CoMgO3 [#2] by r2SCAN+U -> total spin moment per formula unit 0.00 μB
Pt2EuSi2 [#129] by r²SCAN -> total spin moment per formula unit 0.00 μB
TmInTe2 [R-3m] by GGA-PBEsol (remark: another spin order may be lower) -> total spin moment per formula unit 1.45 μB
BiLi3O4 [#31] by r²SCAN -> total spin moment per formula unit 0.00 μB
Rh3NiCe2 [#166] by r²SCAN -> total spin moment per formula unit 1.43 μB
cryolite-type CuNa3F6 by r2SCAN+U (remark: the magnetic order is undecided) -> total spin moment per formula unit 2.0 μB
Nd4TeSe5 [#82] by r2SCAN+rVV10 (remark: 4f moments left out) -> total spin moment per formula unit 0.00 μB
HP-Bi2O3 [P31c] by r²SCAN -> total spin moment per formula unit 0.00 μB
Zn3BeSe4 [P-43m] by B3LYP -> total spin moment per formula unit 0.00 μB
Fe3YSr2O9 [#164] by r²SCAN (remark: another spin order may be lower) -> total spin moment per formula unit 11.81 μB
Ti2AgLaO6 [#225] by r²SCAN -> total spin moment per formula unit 0.00 μB
CrSe2 [P-3m1] by HSE -> total spin moment per formula unit 2.41 μB